Q: What does r²SCAN give for orthorhombic NiCu<sub>2</sub>O<sub>3</sub> [Pmmn]?
A: The magnetization M is 0.0 μB per atom.

Task: estimate the HSE result for monoclinic ReNbBiO<sub>6</sub> [P2<sub>1</sub>].
Answer: magnetization M 0.0 μB per atom